DFT results

Compound & Symmetry & Case & Functional & Remark & Pair binding energy (negative = bound) [eV] \\
\hline
Ba2ZnSi2SO6 & P1, triclinic & small pair separation & SG4 & doubtful: it includes the strain energy of another functional's geometry & 0.818 \\